## hexagonal BaAgSb(0001) covered by hexagonal WC(11-20)
r²SCAN+rVV10 with HSE06 band edges results
remark: this method failed a lab check: a barrier's change between two metals on one substrate
electron barrier: 0.78 eV
hole barrier: -0.43 eV

## cubic Rb2SnCl6(110) covered by face-centered cubic Ag(110)
r²SCAN+rVV10 with HSE06 band edges results
remark: this method failed a lab check: a barrier's change between two metals on one substrate
electron barrier: 0.103 eV
hole barrier: 3.67 eV